Computed values

HSE06 gives monoclinic SnTiCsCl$_6$ [No. 5] a calculated lowest direct bandgap of 2.80 eV and a calculated E$_{gap}$ with SO coupling of 2.75 eV.

HSE06 predicts that Mg2HgF6 [P-31m] has a calculated lowest direct bandgap of 5.80 eV.

HSE06 predicts that rhombohedral IrInSe$_3$ [No. 148] has a calculated lowest direct bandgap of 1.12 eV, a calculated E$_{gap}$ with SO coupling of 0.75 eV and a calculated min. direct gap (incl. SOC) of 0.96 eV.

HSE06 gives cubic GaIrMnTa [No. 216] a calculated lowest direct bandgap of 1.90 eV, a calculated E$_{gap}$ with SO coupling of 0.90 eV and a calculated min. direct gap (incl. SOC) of 1.75 eV.